Within LDA, Li₄Sr₃SnPbN₆ in Cm (using the Li₄Sr₃SnGeN₆ cell parameters) is found to have a computed minimum direct band gap of 1.203 eV.

YSc₃Hf in P1̄ was studied in r²SCAN, where its magnetic moment per atom equals 0.00 μB per atom.

C on O's site in BaAl4O7 in Pmn21 (site 4b at 0.22 0.86 0.33) was studied in r²SCAN with HSE06 band edges, where its number of unpaired electrons in the +4 charge state equals 0.00, its number of unpaired electrons in the +3 charge state equals 1, its number of unpaired electrons in the +2 charge state equals 0.00, its number of unpaired electrons in the +1 charge state equals 1, its number of unpaired electrons in the 0 charge state equals 0.00 and its number of unpaired electrons in the -1 charge state equals 1.

FeNiPtCu in I4̄m2 was studied in r²SCAN+SOC, where its anisotropy constant K equals 1.53 MJ/m³, its magneto-crystalline anisotropy energy E_MCA equals 0.24 meV per magnetic atom, its μ₀H_a equals 4.0 T, its magnetic hardness parameter equals 1.43, its theoretical maximum energy product equals 187 kJ/m³ and its μ₀M_spin equals 0.97 T.

CaNiCuSi₂ in I4̄m2 was studied in r²SCAN, where its reflectivity (450 nm) equals 38 %, its reflectivity (550 nm) equals 36 %, its reflectivity (633 nm) equals 47 % and its reflectivity (650 nm) equals 51 %.

Within r²SCAN, La2Pd9Bi in P4/mmm is found to have a wavelength at the reflectance minimum of 700 nm and a reflectance at the dip of 46 %.

La₂Ni₄PdGa₃ in P4̄m2 was studied in r²SCAN, where its volume magnetization μ_0M equals 0.039 T and its spin polarization of the density of states at the Fermi level equals -4 %.

Within r²SCAN with HSE06 band edges, an Al dopant on a Zn site in RbZn₂(HPO₄)(PO₄) in P1̄ (atomic position 2i: 0.11, 0.12, 0.77) is found to have a number of unpaired electrons in the +1 charge state of 0.00, a number of unpaired electrons in the 0 charge state of 1 and a number of unpaired electrons in the -1 charge state of 0.00.

Ca₃La₃Ni₄ in Amm2 was studied in r²SCAN, where its plasma frequency ω_p equals 2.07 eV, its RMS Fermi velocity equals 2.39 ×10⁵ m/s, its ρλ equals 29.8 ×10⁻¹⁶ Ω m², its ω_p,min equals 1.85 eV, its max. plasma freq. equals 2.23 eV and its ρ_0λ along the best axis equals 25.8 ×10⁻¹⁶ Ω m².

Pd5AuSn2 in Cmmm was studied in r²SCAN, where its magnetic moment per atom equals 0.00 μB per atom.

Within r²SCAN+U, Co2Mn3O8 in Pmn21 (remark: without LO-TO splitting) is found to have a highest phonon wavenumber at q = 0 (without LO–TO splitting) of 721 cm-1.

Within r²SCAN, PaRhIn₅ in P4/mmm is found to have an In 5s PDOS per atom integrated over occupied states of 1.0, a centroid of the occupied In 5s PDOS (E_F = 0) of -5.72 eV, an In 5p PDOS per atom integrated over occupied states of 1.8 and a centroid of the occupied In 5p PDOS (E_F = 0) of -3.13 eV.

ScTa₄Mn₅ in P4/mmm was studied in r²SCAN, where its incompressibility equals 152 GPa.

KNaCuF₆ in P312 was studied in r²SCAN shifted to the HSE06 gap, where its index of refraction at 589 nm for light polarized perpendicular to the c-axis equals 1.88 and its index of refraction for c-polarized light (589 nm) equals 1.93.

RbScSnO4 in Pm was studied in G0W0 with spin-orbit coupling, where its computed bandgap equals 5.21 eV.

Within r²SCAN+rVV10, amorphous Hf50La39Si11 oxynitride with 26% N (remark: a learned potential made the glass; this method failed its lab check; its conductivities tend to be low) is found to have a harmonic (Allen-Feldman) thermal conductivity at 100 K of 0.379 W m-1 K-1, a harmonic (Allen-Feldman) thermal conductivity at 150 K of 0.502 W m-1 K-1, a harmonic (Allen-Feldman) thermal conductivity at 200 K of 0.592 W m-1 K-1, a harmonic (Allen-Feldman) thermal conductivity at 250 K of 0.654 W m-1 K-1, a harmonic (Allen-Feldman) thermal conductivity at 400 K of 0.753 W m-1 K-1 and a harmonic (Allen-Feldman) thermal conductivity at 500 K of 0.782 W m-1 K-1.

Within r²SCAN, the hexagonal Laves phase ScFe₂(0001) surface in P6₃/mmc is found to have an E_vac − E_F of 3.09 eV.

B2 TaRu was studied in PBEsol+DMFT, where its max. long-lived d moment (PM state) equals 0.242 μ_B, its largest unscreened (instantaneous) d-shell local moment equals 1.516 μ_B and its mass enhancement factor equals 1.182.

Within HSE06, Y2SbH3 in C2/m is found to have a computed bandgap of 0.56 eV.

alpha-cristobalite SiO₂ in P4₁2₁2 ((110)-plane biaxial strain: +1%) was studied in r²SCAN, where its lowest zone-centre optic mode frequency (negative when imaginary) equals 39.37 cm-1.

LuY7O12 in I212121 was studied in r²SCAN (remark: signs depend on the cell's orientation), where its electronic contribution to the Pockels coefficient r52 equals -0.04 pm/V, its electronic contribution to the Pockels coefficient r63 equals -0.04 pm/V and its electronic contribution to the Pockels coefficient r41 equals -0.04 pm/V.

Within HSE06+SOC, holes in Ca2Ag3AsO6 in C2/m is found to have a largest ratio of power factor to scattering time at room temperature with a thermopower of at least 100 μV/K in magnitude of 11 ×10¹⁰ W/(m K² s).

amorphous Al₀.₅₇B₀.₃₅Si₀.₀₈O₁.₅₄ was studied in r²SCAN+rVV10 (remark: a learned potential made the glass), where its volumetric mass density equals 2.720 g/cm3, its Young's modulus of elasticity equals 108.617 GPa, its cation coordination number (mean) equals 4.055, its bond length averaged over all bonds equals 1.684 angstrom and its ΔE_f equals -2.932 eV atom⁻¹.

Within r²SCAN, PrP₃O₉·3H₂O in P6̄ is found to have a nearest-neighbour H–O distance of 0.97 angstrom, a nearest-neighbour P–O distance of 1.49 angstrom and a nearest-neighbour Pr–O distance of 2.51 angstrom.